Task: estimate the DFT-r2SCAN result for the (001) surface of chalcopyrite ZnSnP2 [I-42d] (ending in half a plane of P over ZnSn).
Answer: empty surface state depth below EC 0.45 eV and average surface stress (fxx + fyy)/2 (positive in tension) 1.0 N/m

Q: What does DFT-r2SCAN give for copper(I) phosphate(101̄2) surface [#164] (2 O (out of Cu₂O₂) termination above Cu, P, a half layer of O, 2 Cu (out of Cu₂O₂) and O)?
A: The empty surface state depth below EC is 0.17 eV and the average surface stress (fxx + fyy)/2 (positive in tension) is 1.5 N/m.

Task: estimate the r2SCAN+rVV10 result for K₃BS₃(101̄) surface [#14] (K termination above KS).
Answer: empty surface state depth below EC 0.34 eV and average surface stress (fxx + fyy)/2 (positive in tension) 0.1 N/m